According to DFT (PBE), Be2 Cu7 Si7 Y4 in #25 has an average volume per atom of 15.5 A^3/atom. According to HSE06 hybrid DFT, IrAsTe in P213 has a theoretical smallest direct band-gap energy Eg,dir of 2.01 eV. At the r2SCAN meta-GGA level, Ir1 Rh2 Sn3 in #38 shows a ΔHf of -0.41 eV per atom. According to DFT (PBEsol), α-Sn (-0.8% uniaxial strain parallel to [110]) has a density of states within about 0.2 eV of the Fermi energy of 0.069 states/eV per atom, an isotropic shear modulus μ (Hill approximation) of 21.87 GPa, an E_VRH of 56.09 GPa, a strain energy per atom of 0.357 meV atom⁻¹, a tension-positive uniaxial stress of -0.254 GPa and a polycrystalline Poisson's ratio ν (Hill average) of 0.282. As measured, unstrained Sn (I41/amd) has a shear modulus of 21 GPa. As measured, unstrained Sn (beta (white tin), I41/amd) has a Poisson's ratio of 0.33. As measured, unstrained Sn (β, I41/amd) has a Young's modulus of 50 GPa (298 K). According to r²SCAN+D3(BJ), CdCl2-type CdBr2 in #166 (+1.5% uniaxial strain parallel to [11-20]) has an average volume per atom of 29.1 A^3/atom. At the r2SCAN meta-GGA level, Ge2 Pd1 Pt3 Si2 in #6 shows a density of states within about 0.2 eV of the Fermi energy of 0.247 states/eV per atom. At the DFT (PBEsol) level, B2AlP2Sb in I-4m2 shows a wavenumber of the lowest-lying optical phonon at the Brillouin zone centre (negative if imaginary) of 127.3 cm⁻¹. According to r2SCAN meta-GGA, B1 Cs1 S2 in #167 has a ΔHf of -1.04 eV per atom. At the r²SCAN, from the optical spectrum level, AlB2-type LuB2 in P6/mmm shows an intraband plasma energy ħω_p of 5.84 eV. At the r2SCAN meta-GGA level, B1 Ir2 Pt7 in #187 shows a density ρ of 20.49 g cm⁻³, an atomization energy per atom of 6.07 eV per atom and an electronic DOS g(EF) of 1.39 per eV per atom. According to r²SCAN, from the Fermi surface, Si3 Te2 Th4 in #166 has an average plasma frequency ωp of 3.25 eV. At the anisotropic Eliashberg theory in r²SCAN level, Be4 Re1 Si1 in #216 shows a Tc within anisotropic Migdal-Eliashberg theory at the r2SCAN level of 9.1 K. According to r²SCAN+rVV10, Al1 F9 Pb3 in #148 has a magnetic moment per atom of 0.00 μB/atom. At the PBEsol on HSE06 bands with spin–orbit coupling level, AlBP2 in P-4m2 shows an isotropically averaged electron mobility μe at 300 K of 250.1 cm2/V·s, a 300 K electron mobility parallel to the basal plane of 220.1 cm2/V·s, a c-axis electron mobility μn (300 K) of 310.3 cm2/V·s, a longitudinal electron mobility (parallel to stress, 300 K) of 220.1 cm2/V·s, an average electron mobility perpendicular to the stress at 300 K of 265.2 cm2/V·s and an in-plane (ab) hole mobility at 300 K of 405.0 cm2/V·s. According to r²SCAN+rVV10, Cl6 Mn1 Re1 Tl2 in #87 has a ΔHf of -0.95 eV per atom. At the r²SCAN+rVV10 level, Ba2Si in Pnma shows a density ρ of 4.44 g cm⁻³, an E_hull (compound itself excluded from the hull) of -40 meV atom⁻¹ and an atomization energy per atom of 3.56 eV per atom. At the r2SCAN meta-GGA level, Ca1 Fe1 N2 in #33 shows a density ρ of 3.84 g cm⁻³, an atomization energy per atom of 4.63 eV per atom and an electronic DOS g(EF) of 0.38 per eV per atom. According to r²SCAN+rVV10, F1 Lu1 O1 in #14 has a ΔHf of -4.20 eV per atom. According to r²SCAN+rVV10, Br6 Hf2 Te1 in #12 has a weight loss as bromine in the first decomposition step of 4.1 %. According to HSE06 hybrid DFT, K1 La1 O8 W2 in #82 has a theoretical smallest direct band-gap energy Eg,dir of 5.79 eV, a density ρ of 6.23 g cm⁻³ and an E_hull (compound itself excluded from the hull) of 18 meV atom⁻¹. At the HSE06 hybrid DFT level, Cs2 Ge2 Hg3 S8 in #2 shows a theoretical bandgap energy of 2.98 eV. At the LDA against the same mixture level, rock-salt NbC in #225 (compare: mixture) shows a LDA energy relative to the mixture of competing phases of 6 meV atom⁻¹. According to r²SCAN, for the best-conducting or the mean polarisation, NiHgIn4 in Cmmm has a first plasmon energy Ep (best-conducting or mean polarisation) of 11.75 eV. At the DD-r²SCANH with spin-orbit coupling level, Ba2 Ca1 O6 Te1 in #225 shows an Eg^dir − Eg (DD-r2SCANH) of 0.00 eV.